Sr2MgAu3Sb4 (space group P-4m2) by r2SCAN+rVV10 => permittivity at 633 nm (ε1) 10, permittivity at 633 nm (ε2) 15